DFT results

[vdW-DF3-opt1] InGeTe₂ (R-3m, no. 166), uniaxial strain ε = -1% along [1-100]: density of states within about 0.2 eV of the Fermi level = 0.426 states/eV per atom, mean Fermi velocity = 7.280 10⁵ m/s
[rMS-RPBEl] HfPtNiIn, (110) film, ca. 9 Å thick, outermost indium exchanged for tin: density of states within about 0.2 eV of the Fermi level = 0.645 states/eV per atom
[HSE06] Pt₂Pd₃Si₄ (P3m1, no. 156), pressure: 5 GPa: density of states within about 0.2 eV of the Fermi level = 0.262 states/eV per atom
[TM] AlPdAu₆ (I4/mmm, no. 139), keeping the MgPdAu₆ lattice: density of states within about 0.2 eV of the Fermi level = 0.305 states/eV per atom